First-principles data

[DFT-PBEsol] hexagonal La5As3 [P63/mcm, no. 193]: unit cell volume (16 atoms) = 441.4 Å³
[PET-MAD (a learned potential that was trained on r²SCAN), at its own relaxed structure and not DFT's] tetragonal SrO2 [I4/mmm, no. 139]: volume of the unit cell = 83.82 Å³, number of formula units Z = 2